Computed values

[HSE06] Mg3Cd2HgTe6 in Cm: shortest distance from Te to its first shell of neighbours = 2.794 Å, longest distance from Te to its first shell of neighbours = 2.850 Å